HSE06 run on K₂InTiI₆ (space group P1) finished: calculated band gap = 1.8 eV
HSE06 run on Cr₃GaTiSe₈ (space group R3m), ↑↑↓ spin order finished: calculated band gap = 0.9 eV
HSE06 run on Rb₂CoNpO₆ (space group I4/mmm) finished: calculated band gap = 2.1 eV
HSE06 run on AgCd3Zr3F20 (space group P63/m) finished: calculated band gap = 2.9 eV
DSH run on 1T-HfS2 (space group P-3m1), +3% uniaxial strain along [1-100], other dimensions held finished: calculated band gap = 2.0 eV; vs expt.: unstrained HfS2 (P-3m1): band gap 2.0 eV (indirect)
HSE12 run on GaAl₂As₃ (space group I4̄m2), -1.2% (110) biaxial strain finished: calculated band gap = 2.2 eV
HSE06 run on C₁₈H₁₉N (space group C2) finished: calculated band gap = 4.1 eV
HSE06 run on KCaP (space group P4/nmm) finished: calculated band gap = 2.5 eV
r2SCAN run on CsCaCO₃F (space group P6̄m2) finished: calculated band gap = 5.0 eV
r2SCAN+U run on K₅Ti₂F₁₂ (space group P1) finished: calculated band gap = 0.2 eV
HSE06 run on (CH₃Cl)₂(Cl₂) (space group P2₁/c) finished: calculated band gap = 4.4 eV
HSE06 run on strontium stannate (space group Cmcm) finished: calculated band gap = 4.1 eV; vs expt.: SrSnO3 (perovskite, Pnma): optical gap 4.06 eV